First-principles data

hexagonal ZrS2 in P63mc by r2SCAN+rVV10 -> hole mass (harmonic mean over directions) 0.828 m_e
cubic LiHfIrSn in F-43m by LDA -> hole mass (harmonic mean over directions) 0.628 m_e, shear modulus (Hill average) 83.83 GPa, Young's modulus (Hill average) 215.6 GPa, elastic constant C11 238.3 GPa, elastic constant C12 132.5 GPa